Q: What does HSE06 hybrid DFT give for CdCu2SiTe2Se2 (No. 42)?
A: The computed band gap is 1.18 eV.

Q: What does r2SCAN+rVV10 give for Ti(0001)/HfS2 monolayer (remark: the sheet didn't stay whole)?
A: The unrelaxed interfacial cleavage energy is 3.522 J/m2, the interlayer distance is 1.814 angstrom, the contact work function is 4.705 eV and the sheet-induced vacuum level shift is 0.234 eV.

Task: estimate the r2SCAN meta-GGA result for a neutral chlorine self-interstitial in YK3Cl6 (No. 148) (periodic cell with 30 atoms).
Answer: M_tot per cell 1 μ_B and largest atomic spin magnetic moment 0.430 μ_B

Q: What does r2SCAN meta-GGA give for NpCd3O6 (No. 148)?
A: The magnetic moment is 0.00 Bohr magnetons per atom.

Task: estimate the PET-MAD-S 1.6 (machine-learned potential) result for IrNaRb2Cl6 (No. 87).
Answer: incompressibility 27 GPa

Task: estimate the PBEsol+DMFT at 600 K with a fixed double counting, paramagnetic result for Co2Be (I4/mmm).
Answer: energy gap from paramagnetic DMFT 0.0 eV, DMFT mass renormalization 2.01, γ_DMFT per f.u. 19.9 mJ/(mol K²), largest equal-time local moment along one axis in DMFT 1.64 μ_B and maximum single-axis long-lived local moment of the paramagnetic phase from DMFT 0.82 μ_B

Task: estimate the HSE06 hybrid DFT result for a random mixed crystal of HfxZr1−xS2 (x = 0.629) (No. 164).
Answer: computed electronic band gap E_g with SOC included 1.76 eV, computed minimum direct band gap over the sampled k-points 2.65 eV and computed bandgap bowing coefficient b 0.11 eV

Q: What does r2SCAN+rVV10 give for SbTe2 (No. 64)?
A: The 400–700 nm absorption cross section per volume of a sphere in water in the small-particle limit is 9.9 μm²/μm³ and the 700–1350 nm absorption cross section per volume of a sphere in water in the small-particle limit is 4.1 μm²/μm³.

Q: What does r2SCAN meta-GGA give for Ni2Y4C5 (No. 25) (remark: metallic, and in good metals electrons carry most of the heat)?
A: The Pugh's ratio B/G is 1.52, the longitudinal elastic wave velocity (v_l) is 6.78 km s⁻¹, the transverse elastic wave velocity v_t is 4.01 km s⁻¹, the mean sound speed is 4.44 km s⁻¹, the T_D is 546 K and the minimum lattice contribution to the thermal conductivity is 1.4 W/m·K.

Q: What does LAK give for CuRb2Cl4 (No. 64)?
A: The computed band gap is 1.12 eV.

Task: estimate the r2SCAN meta-GGA result for PtIr2Mg3Y2La (No. 38).
Answer: V_zz at the Y nucleus 3.16 ×10²¹ V/m² and Y-site field-gradient asymmetry parameter 0.86

Task: estimate the r2SCAN meta-GGA result for Ca2NiPd2 (Immm).
Answer: n(Ni 3d) per atom summed over filled states 9.0, centroid of the occupied Ni 3d PDOS (E_F = 0) -1.08 eV, n(Pd 4d) per atom summed over filled states 9.6 and centroid of the occupied Pd 4d PDOS (E_F = 0) -3.08 eV